compound, symmetry, functional, result
MnMg2H7, C2/c, DFT (PBE), conventional cell volume 295.2 Å³; number of atoms in the cell 40
Hg2Cd2S3Se, R3m, Stillinger-Weber (force field), cell volume (hexagonal axes) 616.1 Å³; number of formula units Z 3; volume per atom 25.67 Å³
RbIrTe2, P-3m1, PET-OMAD-S (machine-learned potential), volume of the unit cell (4 atoms) 116.0 Å³
ScAgGeS4, I-4, DFT (PBEsol), volume of the conventional unit cell 337.2 Å³; number of formula units Z 2